First-principles data

## As2Te5 (C2/m), free carriers (electrons)
HSE06 + spin-orbit coupling results
maximum power factor divided by relaxation time at 600 K with a Seebeck coefficient magnitude of at least 100 μV/K: 18 ×10¹⁰ W/(m K² s)
maximum power factor divided by relaxation time at 900 K with a Seebeck coefficient magnitude of at least 100 μV/K: 35 ×10¹⁰ W/(m K² s)

## calcium-ferrite-type CaGa2O4 (Pnma), holes
r2SCAN + spin-orbit coupling results
maximum power factor divided by relaxation time at 300 K: 16 ×10¹⁰ W/(m K² s)
maximum power factor divided by relaxation time at 600 K: 22 ×10¹⁰ W/(m K² s)

## Zr3Sn2S8 (C2/m), holes
r2SCAN + spin-orbit coupling results
remark: The undoped crystal's own electrons and holes change the coefficient by 10 μV/K or more up to 10¹⁸ per cm³ at 600 K and up to 10¹⁹ at 900 K, and the second set's often at heavier doping and lower temperature too. Those values hang on the gap, and on giving electrons and holes the same relaxation time. r2SCAN usually makes a gap too narrow. HSE06 gives these bands a gap of 1.03 eV
maximum power factor divided by relaxation time at 300 K: 7.9 ×10¹⁰ W/(m K² s)
maximum power factor divided by relaxation time at 600 K: 22 ×10¹⁰ W/(m K² s)
maximum power factor divided by relaxation time at 900 K: 34 ×10¹⁰ W/(m K² s)

## Ba6Mg7H26 (Immm), holes
HSE06 + spin-orbit coupling results
maximum power factor divided by relaxation time at 300 K: 8.9 ×10¹⁰ W/(m K² s)
maximum power factor divided by relaxation time at 600 K: 12 ×10¹⁰ W/(m K² s)
maximum power factor divided by relaxation time at 900 K: 14 ×10¹⁰ W/(m K² s)

## ordered Hf0.5Zr0.5Se0.5S2.5 (Pm), free carriers (electrons)
HSE06 + spin-orbit coupling results
maximum power factor divided by relaxation time at 300 K: 13 ×10¹⁰ W/(m K² s)
maximum power factor divided by relaxation time at 600 K: 37 ×10¹⁰ W/(m K² s)
maximum power factor divided by relaxation time at 900 K: 63 ×10¹⁰ W/(m K² s)

## Ag2Cr2O7 (P-1), free carriers (electrons)
HSE06 + spin-orbit coupling results
maximum power factor divided by relaxation time at 300 K: 11 ×10¹⁰ W/(m K² s)
maximum power factor divided by relaxation time at 600 K: 14 ×10¹⁰ W/(m K² s)
maximum power factor divided by relaxation time at 900 K: 15 ×10¹⁰ W/(m K² s)

## WMoS4 (Amm2), electrons
HSE06 + spin-orbit coupling results
maximum power factor divided by relaxation time at 300 K: 22 ×10¹⁰ W/(m K² s)
maximum power factor divided by relaxation time at 600 K: 55 ×10¹⁰ W/(m K² s)
maximum power factor divided by relaxation time at 900 K: 84 ×10¹⁰ W/(m K² s)

## NaIO2F2 (Cmcm), free carriers (electrons)
HSE06 + spin-orbit coupling results
maximum power factor divided by relaxation time at 300 K: 17 ×10¹⁰ W/(m K² s)
maximum power factor divided by relaxation time at 600 K: 30 ×10¹⁰ W/(m K² s)
maximum power factor divided by relaxation time at 900 K: 37 ×10¹⁰ W/(m K² s)

## Tl2Hg2PdCl8 (C2/m), free carriers (electrons)
r2SCAN + spin-orbit coupling results
maximum power factor divided by relaxation time at 300 K: 14 ×10¹⁰ W/(m K² s)
maximum power factor divided by relaxation time at 600 K: 18 ×10¹⁰ W/(m K² s)
maximum power factor divided by relaxation time at 900 K: 19 ×10¹⁰ W/(m K² s)

## GaTaO4 (C2/m), free carriers (electrons)
HSE06 + spin-orbit coupling results
maximum power factor divided by relaxation time at 300 K: 6.8 ×10¹⁰ W/(m K² s)
maximum power factor divided by relaxation time at 600 K: 16 ×10¹⁰ W/(m K² s)
maximum power factor divided by relaxation time at 900 K: 25 ×10¹⁰ W/(m K² s)

## KErS2 (R-3m), holes
HSE06 hybrid DFT results
maximum power factor divided by relaxation time at 300 K: 12 ×10¹⁰ W/(m K² s)
maximum power factor divided by relaxation time at 600 K: 26 ×10¹⁰ W/(m K² s)
maximum power factor divided by relaxation time at 900 K: 42 ×10¹⁰ W/(m K² s)

## CaLa2O4 (Pnma), holes
HSE06 + spin-orbit coupling results
maximum power factor divided by relaxation time at 300 K: 7.5 ×10¹⁰ W/(m K² s)
maximum power factor divided by relaxation time at 600 K: 12 ×10¹⁰ W/(m K² s)
maximum power factor divided by relaxation time at 900 K: 14 ×10¹⁰ W/(m K² s)

## SrIrP (P213), holes
HSE06 + spin-orbit coupling results
maximum power factor divided by relaxation time at 300 K: 0.40 ×10¹⁰ W/(m K² s)
maximum power factor divided by relaxation time at 600 K: 1.3 ×10¹⁰ W/(m K² s)
maximum power factor divided by relaxation time at 900 K: 2.7 ×10¹⁰ W/(m K² s)

## Pb2(SeO4)F2 (C2/c), holes
HSE06 + spin-orbit coupling results
maximum power factor divided by relaxation time at 300 K: 9.0 ×10¹⁰ W/(m K² s)
maximum power factor divided by relaxation time at 600 K: 17 ×10¹⁰ W/(m K² s)
maximum power factor divided by relaxation time at 900 K: 24 ×10¹⁰ W/(m K² s)

## Al2S3 (R-3c), free carriers (electrons)
HSE06 + spin-orbit coupling results
maximum power factor divided by relaxation time at 300 K with a Seebeck coefficient magnitude of at least 100 μV/K: 5.7 ×10¹⁰ W/(m K² s)
maximum power factor divided by relaxation time at 600 K with a Seebeck coefficient magnitude of at least 100 μV/K: 16 ×10¹⁰ W/(m K² s)

## BaAl2GeS6 (P1), free carriers (electrons)
r2SCAN + spin-orbit coupling results
maximum power factor divided by relaxation time at 300 K: 13 ×10¹⁰ W/(m K² s)
maximum power factor divided by relaxation time at 600 K: 22 ×10¹⁰ W/(m K² s)
maximum power factor divided by relaxation time at 900 K: 27 ×10¹⁰ W/(m K² s)